Computed values

Crystal & Space group & Theory & Band gap E_g neglecting spin-orbit coupling (r2SCAN) [eV] \\
\hline
Br3 Cs1 In2 & Pmc2_1 & DFT-r2SCAN & 1.65 \\
C14H12Fe2N2O6 & P21/c & DFT-r2SCAN & 2.55 \\